## GeRu3Sc3Si2 (space group P-62m)
r²SCAN results
cell volume: 141.5 Å³
number of atoms in the cell: 9

## SrPbSCl2 (space group P2/m)
rVV10 results
cell volume (10 atoms): 295.3 Å³
volume per atom: 29.53 Å³

## CeLaSi2 (space group Pmc2_1)
r²SCAN results
cell volume (Z = 2): 201.8 Å³
volume per atom: 25.22 Å³

## SiTi2 (space group P6_3/mmc)
PBEsol results
cell volume: 87.89 Å³
number of formula units Z: 2

## Ga24N26O4Zn7 (space group Imm2)
r²SCAN results
cell volume (Z = 2): 1575 Å³

## BeMg3Te4 (space group I-42m)
MS-B86bl results
cell volume (16 atoms): 502.9 Å³

## NNi2V3 (space group P4_132)
r²SCAN results
cell volume: 257.0 Å³
number of atoms in the cell: 24

## O3PdSr2 (space group Immm)
r²SCAN results
cell volume (12 atoms): 180.8 Å³

## Co3Pd2Si5 (space group P4/mmm)
PET-OMat-S (machine-learned potential) results
cell volume (10 atoms): 121.7 Å³

## AlAu3Pd3Pt (space group C2/c)
r²SCAN results
cell volume (32 atoms): 501.7 Å³
volume per atom: 15.68 Å³

## GaN4Sc2Y (space group I4/mmm)
PBEsol results
cell volume: 186.8 Å³
number of formula units Z: 2

## Mo2N (space group P-31m)
r²SCAN results
cell volume (9 atoms): 109.7 Å³
volume per atom: 12.19 Å³

## Mg6Si3Ge (space group Amm2)
PET-OMAD-S (machine-learned potential) results
cell volume: 382.4 Å³
number of formula units Z: 2

## CuAu-ordered GaInSb2 (space group P-4m2)
PBE results
cell volume (4 atoms): 132.9 Å³
volume per atom: 33.22 Å³

## MgAu2Al (space group Fm-3m)
PBE results
cell volume: 274.7 Å³
number of atoms in the cell: 16
volume per atom: 17.17 Å³

## ilmenite-type GeMgO3
PBEsol results
cell volume (hexagonal axes, Z = 6): 293.7 Å³

## BiO4PSe4Ta2 (space group Cm)
MACE-MPA-0 (machine-learned potential) results
cell volume (24 atoms): 528.5 Å³
volume per atom: 22.02 Å³

## MnV8W3 (space group P-4m2)
r²SCAN results
cell volume: 167.6 Å³
number of atoms in the cell: 12

## B2ClLaO4 (space group P-1)
r²SCAN results
cell volume (Z = 2): 217.1 Å³

## Al8Ca3La (space group P3m1)
r²SCAN results
cell volume: 259.0 Å³
number of formula units Z: 1

## AlBN2 (space group P-6m2)
r²SCAN+rVV10 results
cell volume (4 atoms): 48.87 Å³

## FeMg3Rh4 (space group Pmmm)
r²SCAN results
cell volume: 114.7 Å³
number of formula units Z: 1

## NbRu2Ti (space group P4/mmm)
PBE results
cell volume: 61.40 Å³
number of formula units Z: 1

## MoNi6O9 (space group R-3)
r²SCAN+U results
cell volume (hexagonal axes, Z = 3): 480.5 Å³

## Ba3O6W (space group Fm-3m)
r²SCAN results
cell volume (40 atoms): 694.0 Å³

## Co4PbSc5 (space group P4/mmm)
HSE06 results
remark: doubtful: it relaxed to a cell whose proportions differ from the given one's by over 8%
cell volume (Z = 1): 180.6 Å³

## BaN2Ta (space group R-3m)
PBEsol results
cell volume (hexagonal axes, 12 atoms): 168.6 Å³

## GeSc2Se4 (space group R3m)
rVV10 results
cell volume (hexagonal axes): 527.2 Å³
number of formula units Z: 3
volume per atom: 25.11 Å³

## AgPd6Zn2 (space group Fmmm)
r²SCAN results
cell volume (36 atoms): 534.0 Å³
volume per atom: 14.83 Å³

## MnNbO4 (space group I-4m2)
PBE results
cell volume: 148.2 Å³
number of atoms in the cell: 12

## Hg4SeTe2S (space group P1)
PBEsol results
cell volume: 492.7 Å³
number of formula units Z: 2
volume per atom: 30.79 Å³

## GeS7SeSn3 (space group R3m)
PBEsol results
cell volume (hexagonal axes, 36 atoms): 815.3 Å³